At the r2SCAN with HSE06 band edges level, the Hf₂Pd/6H-SiC (0001̄) metal-semiconductor junction (remark: this method failed its lab check) shows a φBn of 0.83 eV and a φBp of 2.08 eV.
At the r2SCAN+rVV10 with HSE06 band edges level, ML MoSSe (S side down)/TaS₂ (remark: this method failed a lab check: a barrier's change between two contacts, against spectra) shows a φBn of 1.51 eV and a φBp of 0.433 eV.
According to r2SCAN+rVV10 with HSE06 band edges, the TaO₂ (110) (P4₂/mnm)/ZnSiO₃ (100) (C2/c) interface (remark: this method failed a lab check: a barrier's change between two metals on one substrate) has a φBn of 1.82 eV and a φBp of 3.73 eV.
At the r2SCAN+rVV10 with HSE06 band edges level, the Ta (100) (Im3̄m)/ZnSiN₂ (010) (Pna2₁) interface (remark: this method failed a lab check: a barrier's change between two metals on one substrate) shows a φBn of 2.07 eV and a φBp of 2.81 eV.
According to r²SCAN, interfacial tin impurity on germanium lattice sites, NiGe(212) on Ge(001) (1.55×10¹⁴ per cm²) (remark: the Fermi level reaches a band edge; an idealized interface; this method failed its lab check) has an electron Schottky barrier height of 0.33 eV and a Schottky barrier height to p-type material, φBp of 0.03 eV.
According to r2SCAN+rVV10 with HSE06 band edges, CuPd(110) on HfO2(−111) (baddeleyite structure) has a φBn of 2.30 eV.
According to r2SCAN with HSE06 band edges, HfRu on Cd2SeTe(001) (remark: this method failed its lab check) has a φBn of -0.07 eV and a φBp of 1.16 eV.
At the r2SCAN with hybrid band edges level, a film of a-Y₀.₆La₀.₄O₁.₅ on 4H-SiC (remark: a learned potential made the glass; this method failed a lab check: barrier for electrons) shows a conduction band offset (Y₀.₆La₀.₄O₁.₅ relative to 4H-SiC) of -0.07 eV.
At the r2SCAN+rVV10 with HSE06 band edges level, the Ag (100) (Fm3̄m)/Pr₂O₂S (0001) (P3̄m1) interface (remark: this method failed a lab check: a barrier's change between two metals on one substrate; 4f levels left out) shows a φBn of 1.62 eV and a φBp of 2.26 eV.
According to r2SCAN with HSE06 band edges, the La₂Sb/Cd₂SeTe (110) metal-semiconductor junction (remark: this method failed its lab check) has a φBn of -0.37 eV and a φBp of 1.47 eV.
According to r2SCAN+rVV10 with HSE06 band edges, the TiAl₃ (112) (I4/mmm)/TaON (100) (P2₁/c) interface (remark: this method failed a lab check: a barrier's change between two metals on one substrate) has a φBn of 0.29 eV and a φBp of 2.78 eV.
According to r2SCAN with HSE06 band edges, the CoSi₂/CdS (0001̄) metal-semiconductor junction (remark: this method failed a lab check: a barrier's change between two contacts on one III–V crystal; this method failed a lab check: a barrier's change between two nitrides or other such compounds on Si or Ge) has a φBn of 0.54 eV and a φBp of 1.62 eV.